First-principles data

AuZnSb (F-43m) / DFT-HSE06 / calculated E_gap: 0.00 eV
Hf3TiO8 (I-42m), Ni on Hf's site, site 4d at 0 0.5 0.25 / r2SCAN with HSE06 band edges / ZPL (e⁻ capture at q = -1): 3.10 eV / structural relaxation energy after a defect of charge -1 captures an electron: 1.13 eV / average phonon energy ⟨ħω⟩ for electron trapping at a defect of charge -1: 56 meV / lower-bound estimate of the Huang–Rhys parameter S for electron trapping in charge state -1: 20.1 / configuration-coordinate crossing-point barrier for electron capture by the -1 charge state: 0.86 eV / emission peak energy for radiative electron capture in charge state -1: 1.97 eV
LaAgO₂ (P6₃/mmc), at 300 K / DFT-r2SCAN / κL along a: 9.4 W/m·K / b-axis lattice thermal conductivity: 9.4 W/m·K / lattice thermal conductivity along [001]: 13 W/m·K
Ni₃Cu (P4/mmm) / DFT-r2SCAN / reflectance (λ = 450 nm): 65 % / reflectance (λ = 550 nm): 65 % / reflectance (λ = 633 nm): 70 % / reflectance (λ = 650 nm): 70 %
KMnF3 (I4/mcm) / r2SCAN+U / energy above the ground-state hull: 0.0 meV/atom / crystal density: 3.42 g/cm3 [measured: KMnF3 (perovskite, Pm-3m): density 3.409 g/cm³ (single crystal, 298 K, X-ray density)]
TlInSnBr₆ (P312) / r2SCAN+rVV10 shifted to the HSE06 gap / calculated absorption edge offset above Eg: 0.49 eV / lowest photon energy with direct absorption coefficient α_dir ≥ 10 μm⁻¹: 3.94 eV / optical absorption coefficient for vertical transitions at a wavelength of 589 nm: 0.00 per μm / photovoltaic efficiency limit of a 0.5 μm film from direct optical transitions: 3.7 %
Cr₃Nb₇ (C2/m) / DFT-HSE06 / average DOS within approximately ±0.2 eV of the Fermi level: 0.739 states/eV per atom
TiZn₆ (R-3m) / DFT-r2SCAN / 400–700 nm absorption cross section per volume of a sphere in water in the small-particle limit: 11 μm²/μm³ / 700–1350 nm absorption cross section per volume of a sphere in water in the small-particle limit: 6.3 μm²/μm³
MnB₂S₄O₁₆ (P2₁/c) / r2SCAN+U / m*h,a: 43 m₀
Ti₂NbSi (P4/mmm) / DFT-r2SCAN / CIELAB lightness: 81 / a* (CIELAB colour): 0.00 / CIELAB b*: 3 / C* (CIELAB color): 3
WIr₂Pt (Ama2) / DFT-r2SCAN / (ρλ)_max (worst transport axis): 19.3 ×10⁻¹⁶ Ω m²
NaCuS2 (Cccm), (110) surface / DFT-r2SCAN (remark: may be polar) / surface formation energy: 0.17 J m⁻²
BaZrSi₂O₇ (P2₁/c) / DFT-r2SCAN / mean Ba Bader volume: 24.5 Å^3 / mean Zr Bader volume: 10.1 Å^3 / mean Si Bader volume: 2.8 Å^3 / mean O Bader volume: 16.4 Å^3
Cu₃TiTe₄ (P-43m) / r2SCAN+rVV10 / Fermi-level DOS projected onto Cu 3d orbitals (per eV per Cu atom): 0.55 / Fermi-level DOS projected onto Ti 3d orbitals (per eV per Ti atom): 1.20 / Fermi-level DOS projected onto Te 5s orbitals (per eV per Te atom): 0.006 / Fermi-level DOS projected onto Te 5p orbitals (per eV per Te atom): 0.92
MgBe₂N₂(0001) (P-3m1) deposited on SrO₂(001) (I4/mmm) / r2SCAN+rVV10 / work of separation per unit area: 0.542 J m⁻² / minimum distance across the interface d_min: 1.88 angstrom / interface dipole Δ: 0.783 eV
CsAgO (I4/mmm) / r2SCAN+rVV10 shifted to the HSE06 gap / calculated absorption edge offset above Eg: 0.50 eV / lowest photon energy with direct absorption coefficient α_dir ≥ 10 μm⁻¹: 3.88 eV / optical absorption coefficient for vertical transitions at a wavelength of 589 nm: 0.00 per μm / photovoltaic efficiency limit of a 0.5 μm film from direct optical transitions: 2.2 %